According to PBE, Li2AuIn in F-43m has a volume of the unit cell (16 atoms) of 279.8 Å³ and a volume per atom of 17.49 Å³.
At the PBE level, Cu in Fm-3m shows a volume of the unit cell of 47.70 Å³ and a number of atoms in the cell of 4.
According to HSE06, rutile tin(IV) oxide has a volume of the unit cell (6 atoms) of 72.33 Å³.
At the SevenNet-0 (machine-learned potential) level, Fe2Mo in P6_3/mmc shows a volume of the unit cell of 145.7 Å³ and a number of atoms in the cell of 12.
At the TM level, Ta3TiC4 in Pm-3m shows a volume of the unit cell of 86.47 Å³ and a number of atoms in the cell of 8.
According to PBEsol, K2MgTiO4 in Pmm2 has a volume of the unit cell (Z = 1) of 100.4 Å³ and a volume per atom of 12.55 Å³.
According to TM, ordered Al0.25Sc0.25In0.5N in Cmmm has a volume of the unit cell of 181.7 Å³, a number of atoms in the cell of 16 and a volume per atom of 11.36 Å³.
According to r2SCAN, IrSi (iridium monosilicide) in Pm-3m has a volume of the unit cell (2 atoms) of 26.61 Å³.
According to r2SCAN+U, Li4Co3CrO8 in P3m1 has a volume of the unit cell (Z = 1) of 131.5 Å³.
According to PBE, Mg2BiBr in R-3m has a volume of the unit cell (hexagonal axes, 12 atoms) of 341.2 Å³.
According to r2SCAN+rVV10, AgAuAl2Te4 in I-42m has a volume of the unit cell (Z = 2) of 478.9 Å³ and a volume per atom of 29.93 Å³.
According to r2SCAN, AlSiTe3 in P-31m has a volume of the unit cell of 306.3 Å³, a number of atoms in the cell of 10 and a volume per atom of 30.63 Å³.